CdPbF6 [R-3], +3% biaxial strain in the (0001) plane | r²SCAN | lowest optical phonon frequency at Γ (imaginary shown as negative): 98.06 1/cm
Nb₂N (niobium subnitride) [R3̄m, #166] | r²SCAN | lowest optical phonon frequency at Γ (imaginary shown as negative): 134.8 1/cm
CuGa₃P₂Te₂ [P4̄m2, #115] | r²SCAN | lowest optical phonon frequency at Γ (imaginary shown as negative): 50.85 1/cm
FeCr₂S₄ (iron thiochromite) [C2/m, #12], ε_biax = -0.8% in the (001) plane | r²SCAN | lowest optical phonon frequency at Γ (imaginary shown as negative): 116.3 1/cm
Hf₂Ti₂C [P3̄m1, #164], lattice parameters set to Hf₂Ti₂O values | HSE | lowest optical phonon frequency at Γ (imaginary shown as negative): 90.50 1/cm
Ga₅P₂As₃ [I4̄m2, #119], lattice parameters set to In₅P₂As₃ values | r²SCAN | lowest optical phonon frequency at Γ (imaginary shown as negative): 57.74 1/cm
VWSe₃Te [P3m1, #156], lattice parameters set to NbWSe₃Te values | r²SCAN+D3(BJ) | lowest optical phonon frequency at Γ (imaginary shown as negative): 20.19 1/cm
Mg2SnGeSe6 [R3] | r²SCAN | lowest optical phonon frequency at Γ (imaginary shown as negative): 69.46 1/cm
K2AuAs [Cmcm] | r²SCAN | lowest optical phonon frequency at Γ (imaginary shown as negative): 43.08 1/cm
HfCoGe2 [P4/nmm], +4.5% biaxial strain in the (110) plane, other dimensions held | r²SCAN | lowest optical phonon frequency at Γ (imaginary shown as negative): 75.96 1/cm
AlB₂ (aluminium diboride) [P6/mmm, #191], under uniaxial strain of +2.4% in the [112̄0] direction | MACE-MPA-0 (machine-learned potential) | lowest optical phonon frequency at Γ (imaginary shown as negative): 227.5 1/cm
LaAu₄In [F4̄3m, #216], lattice parameters set to LaCu₄In values | GGA-PBEsol | lowest optical phonon frequency at Γ (imaginary shown as negative): -49.74 1/cm
BeHgZnSe₃ [Imm2, #44] | GGA-PBEsol | lowest optical phonon frequency at Γ (imaginary shown as negative): 29.99 1/cm
LuSbO₄ [I4₁/a, #88], lattice parameters set to LaSbO₄ values | MACE-MPA-0 (machine-learned potential) | lowest optical phonon frequency at Γ (imaginary shown as negative): 33.75 1/cm
Sr2AlO3H [I4mm], at 12 GPa | r²SCAN | lowest optical phonon frequency at Γ (imaginary shown as negative): 149.7 1/cm | mean high-frequency relative permittivity: 3.607 | isotropically averaged refractive index n(λ → ∞): 1.899 | linear birefringence (e-ray index minus o-ray index): 0.034
SnTiTe4 [P2/m], at 1.5 GPa | r²SCAN+D3(BJ) | lowest optical phonon frequency at Γ (imaginary shown as negative): 49.35 1/cm